{"compound": "NiAs-type palladium monotelluride (PdTe)", "method": "r²SCAN", "vibrational entropy at 50 K [J/(mol K)]": 15.4, "vibrational entropy at 100 K [J/(mol K)]": 39.6, "vibrational entropy at 200 K [J/(mol K)]": 71.0, "vibrational entropy at 298 K [J/(mol K)]": 90.2, "vibrational entropy at 600 K [J/(mol K)]": 124.8, "vibrational entropy at 1000 K [J/(mol K)]": 150.2, "observed": "standard entropy = 21.42 cal/(mol K) (298.15 K, low-temperature calorimetry)"}